Calculated properties

Task: estimate the r2SCAN+U result for Bi2 Co1 O6 Rh1 in P2_1/c.
Answer: Bi 6s orbital occupancy per atom 1.8, normalized first moment of the occupied Bi 6s projected density of states about E_F -9.02 eV, Bi 6p orbital occupancy per atom 1.3, normalized first moment of the occupied Bi 6p projected density of states about E_F -4.65 eV, Co 3d orbital occupancy per atom 7.2 and normalized first moment of the occupied Co 3d projected density of states about E_F -3.48 eV

Task: estimate the PBE0 result for the Si–C complex (Si_Hf–C_O) in monoclinic hafnium oxide.
Answer: (4+/3+) thermodynamic transition level above the valence band edge 2.94 eV, (3+/2+) thermodynamic transition level above the valence band edge 3.05 eV and (2+/2−) thermodynamic transition level above the valence band edge 3.81 eV

Task: estimate the r2SCAN result for Au1 Cs3 Ge4 in Pmmn (calculated at 300 K).
Answer: frequency below which phonons contribute 50% of κ_L 20 cm⁻¹ and frequency below which phonons contribute 90% of κ_L 51 cm⁻¹

Q: What does HSE06 give for Cl7 Cu5 in P-1?
A: The max abs(m) in Cu atomic spheres is 0.54 Bohr magnetons and the max abs(m) in Cl atomic spheres is 0.12 Bohr magnetons.